Computed values

Q: What does DFT (PBEsol) give for AgHg2AlTe4 (space group I-42m) (carriers: holes, per-atom: 0.1)?
A: The superconducting transition temperature at a doping of 0.1 holes per atom is 0.1 K, the Tc (anisotropic, 0.1 holes/atom) is 0.1 K, the electron-phonon coupling strength at a hole concentration of 0.1 per atom is 0.37 and the ω_log at 0.1 holes/atom is 6.4 meV.